At the r2SCAN level, LiBSe2 (I-42d) shows a volume of the conventional unit cell of 283.9 Å³ and a number of atoms in the cell of 16.
At the r2SCAN level, ordered Na0.5Li0.5Hf0.5Zr1.5N3 (P3112) shows a unit-cell volume of 431.3 Å³, a number of atoms in the cell of 36 and a volume per atom of 11.98 Å³.
At the PBE level, κ-Fe3AlC (Pm-3m) (remark: doubtful) shows a unit cell volume of 52.86 Å³, a number of formula units Z of 1 and a volume per atom of 10.57 Å³.
According to r2SCAN, FeSi-type rhodium germanide has a unit cell volume of 118.3 Å³ and a number of formula units Z of 4.
At the r2SCAN level, CuK2AsSe4 (Fddd) shows a volume of the unit cell (64 atoms) of 1824 Å³ and a volume per atom of 28.50 Å³.
At the r2SCAN+rVV10 level, Pt2Ti2SeS3Te4 (P1) shows a cell volume of 278.5 Å³ and a number of formula units Z of 1.
At the PBE0 level, FeInPbF6 (P3m1) shows a unit-cell volume of 145.8 Å³ and a number of atoms in the cell of 9.
According to MACE-MPA-0 (machine-learned potential), Hg2AgBSe4 (I-4) has a volume of the conventional unit cell (16 atoms) of 401.7 Å³.
At the LDA level, AgRbO (P4/nmm) shows a unit cell volume of 132.0 Å³ and a number of atoms in the cell of 6.
According to PET-OMat-S (machine-learned potential), CdCoFe (P63/mmc) has a volume of the unit cell of 86.10 Å³ and a number of formula units Z of 2.
According to HSE06, FeNi7B4 (Cmm2) (remark: doubtful) has a conventional cell volume (24 atoms) of 210.6 Å³.
According to PBEsol, NbLu2YO7 (Cmcm) has a unit cell volume (Z = 4) of 548.9 Å³.
At the LDA level, Al2GaInN4 (Pmm2) shows a volume of the unit cell of 92.49 Å³ and a number of formula units Z of 1.
According to MS0, AlWTi (I4mm) has a unit cell volume of 94.36 Å³ and a number of formula units Z of 2.
At the GFN1-xTB (tight binding) level, Ag2BeBr4 (I-42m) shows a unit cell volume (14 atoms) of 434.9 Å³ and a volume per atom of 31.07 Å³.
At the PBE level, ordered InSe0.5S0.5 (Pmn21) shows a volume of the conventional unit cell (8 atoms) of 221.2 Å³ and a volume per atom of 27.65 Å³.
According to r2SCAN, CdSrO2 (Pnma) has a conventional cell volume of 241.9 Å³ and a number of atoms in the cell of 16.
At the optB88-vdW level, Al2TiHf (P4/mmm) shows a volume of the unit cell of 70.17 Å³ and a number of formula units Z of 1.
According to HISS, Co3Ru (R-3m) has a cell volume V (hexagonal axes, Z = 3) of 149.0 Å³.
At the r2SCAN+rVV10 level, InAs (indium arsenide) (P4/nmm) shows a volume of the unit cell of 97.05 Å³, a number of formula units Z of 2 and a volume per atom of 24.26 Å³.
At the r2SCAN level, TlLu (Pm-3m) shows a unit cell volume of 51.08 Å³ and a number of atoms in the cell of 2.
According to r2SCAN, HgCu2GeSe2Te2 (Fmm2) has a unit cell volume (Z = 4) of 829.5 Å³.
According to PET-OMAD-S (machine-learned potential), BiAlSc4N2 (Amm2) has a cell volume V of 264.7 Å³, a number of atoms in the cell of 16 and a volume per atom of 16.54 Å³.
At the r2SCAN level, Au5Hf3 (P4/mmm) shows a conventional cell volume of 148.3 Å³ and a number of formula units Z of 1.
According to PET-OMAD-S (machine-learned potential), ordered Cs0.5K0.5RbTe (P-3m1) has a volume of the conventional unit cell (6 atoms) of 247.1 Å³.
At the AM05 level, Cd4As2I3 (Pa-3) shows a unit cell volume of 2228 Å³, a number of formula units Z of 8 and a volume per atom of 30.95 Å³.
At the r2SCAN level, CaGe2 (I4/mmm) shows a unit cell volume of 150.3 Å³ and a number of formula units Z of 2.
According to PBEsol, Pb6Fe6Nb (P6/mmm) has a volume of the conventional unit cell (Z = 1) of 231.2 Å³.
At the PET-OMAD-S (machine-learned potential) level, Na4OI2 (I4/mmm) shows a cell volume of 341.2 Å³ and a number of atoms in the cell of 14.
At the r2SCAN level, La2Rh3GaGe4 (P-4m2) shows a conventional cell volume (10 atoms) of 190.1 Å³.
According to MACE-MPA-0+D3(BJ) (machine-learned potential), ordered BaPdSe0.5S1.5 (Pm) has a unit cell volume (8 atoms) of 203.2 Å³ and a volume per atom of 25.40 Å³.
According to PBEsol, Ni4LaSr (F-43m) has a unit cell volume (24 atoms) of 380.3 Å³.